First-principles data

monoclinic Nb8Sn2Ge (niobium tin germanide) (C2/m, #12) by DFT-r2SCAN → mean net atomic charge of Nb from Bader analysis 0.31 e, mean net atomic charge of Sn from Bader analysis -0.75 e, mean net atomic charge of Ge from Bader analysis -1.01 e
tetragonal intermetallic BaY4Ag5 (P4/mmm, #123) by DFT-r2SCAN → mean net atomic charge of Ba from Bader analysis 1.05 e, mean net atomic charge of Y from Bader analysis 1.60 e, mean net atomic charge of Ag from Bader analysis -1.49 e
monoclinic intermetallic Sc4MgZr (C2/m, #12) by DFT-r2SCAN → mean net atomic charge of Sc from Bader analysis 0.68 e, mean net atomic charge of Mg from Bader analysis 0.23 e, mean net atomic charge of Zr from Bader analysis -2.95 e
tetragonal intermetallic Ca4YPt5 (P4/mmm, #123) by DFT-r2SCAN → mean net atomic charge of Ca from Bader analysis 1.37 e, mean net atomic charge of Y from Bader analysis 1.77 e, mean net atomic charge of Pt from Bader analysis -1.45 e
cubic intermetallic SrSn2 (Fd-3m, #227) by DFT-r2SCAN → mean net atomic charge of Sr from Bader analysis 1.32 e, mean net atomic charge of Sn from Bader analysis -0.66 e
SrNi10P6 (Pnma) by DFT-r2SCAN → mean net atomic charge of Sr from Bader analysis 1.49 e, mean net atomic charge of Ni from Bader analysis 0.13 e, mean net atomic charge of P from Bader analysis -0.46 e
trigonal Ba3Cu2Cd2Sb4 (barium copper cadmium antimonide) (P-3m1, #164) by r2SCAN+rVV10 → mean net atomic charge of Ba from Bader analysis 1.31 e, mean net atomic charge of Cu from Bader analysis -0.20 e, mean net atomic charge of Cd from Bader analysis 0.33 e, mean net atomic charge of Sb from Bader analysis -1.05 e
orthorhombic intermetallic Ti5PdZn6 (Immm, #71) by DFT-r2SCAN → mean net atomic charge of Ti from Bader analysis 1.02 e, mean net atomic charge of Pd from Bader analysis -0.87 e, mean net atomic charge of Zn from Bader analysis -0.70 e
plattnerite (lead dioxide) by DFT-r2SCAN → mean net atomic charge of Pb from Bader analysis 2.20 e, mean net atomic charge of O from Bader analysis -1.10 e
monoclinic TlYCl4 (thallium yttrium chloride) (C2/c, #15) by r2SCAN+rVV10 → mean net atomic charge of Tl from Bader analysis 0.78 e, mean net atomic charge of Y from Bader analysis 2.18 e, mean net atomic charge of Cl from Bader analysis -0.74 e
orthorhombic NaVOF4·H2O (Pna21, #33) by DFT-r2SCAN → mean net atomic charge of Na from Bader analysis 0.91 e, mean net atomic charge of V from Bader analysis 2.46 e, mean net atomic charge of O from Bader analysis -0.96 e, mean net atomic charge of H from Bader analysis 0.63 e, mean net atomic charge of F from Bader analysis -0.68 e
FrCuAlF6 (Imma) by DFT-r2SCAN → mean net atomic charge of Fr from Bader analysis 0.96 e, mean net atomic charge of Cu from Bader analysis 1.46 e, mean net atomic charge of Al from Bader analysis 2.64 e, mean net atomic charge of F from Bader analysis -0.84 e
tetragonal intermetallic SrAg8Ga4 (I4/mmm, #139) by DFT-r2SCAN → mean net atomic charge of Sr from Bader analysis 1.40 e, mean net atomic charge of Ag from Bader analysis -0.21 e, mean net atomic charge of Ga from Bader analysis 0.07 e
monoclinic ordered K1.5Na0.5ThO3 (C2/c, #15) by DFT-r2SCAN → mean net atomic charge of K from Bader analysis 0.82 e, mean net atomic charge of Na from Bader analysis 0.87 e, mean net atomic charge of Th from Bader analysis 2.63 e, mean net atomic charge of O from Bader analysis -1.43 e
monoclinic ordered MoAs0.5P1.5 (Cm, #8) by DFT-r2SCAN → mean net atomic charge of Mo from Bader analysis 0.86 e, mean net atomic charge of As from Bader analysis -0.23 e, mean net atomic charge of P from Bader analysis -0.50 e
tetragonal Cs2AcPu2O7 (cesium actinium plutonium oxide) (I4/mmm, #139) by r2SCAN+U → mean net atomic charge of Cs from Bader analysis 0.83 e, mean net atomic charge of Ac from Bader analysis 2.31 e, mean net atomic charge of Pu from Bader analysis 2.46 e, mean net atomic charge of O from Bader analysis -1.27 e